Calculated properties

Formula  Space group  Functional  Result
ScTiGeN  P-3m1  SCAN+rVV10  volume of the conventional unit cell 110.8 Å³; number of atoms in the cell 8; volume per atom 13.85 Å³
CuCs5Se3  R3m, no. 160  PBE  unit cell volume (hexagonal axes, Z = 3) 1329 Å³
NbSrF6  Fm-3m, no. 225  PBEsol  unit-cell volume 668.1 Å³; number of formula units Z 4; volume per atom 20.88 Å³
AgMgBa  Pnma, no. 62  r2SCAN  cell volume V (12 atoms) 371.0 Å³; volume per atom 30.92 Å³
Al4Au3Ba2As  P-4m2, no. 115  PET-OMat-S (machine-learned potential)  volume of the unit cell (10 atoms) 231.4 Å³
BeNaP  P4/nmm, no. 129  PBEsol  unit cell volume 93.74 Å³; number of atoms in the cell 6
B19 AuCd  Pmma  r2SCAN  unit-cell volume 75.49 Å³; number of atoms in the cell 4; volume per atom 18.87 Å³
LaMn3Se8O23F  P1, no. 1  HSE06  unit-cell volume 578.9 Å³; number of formula units Z 1; volume per atom 16.08 Å³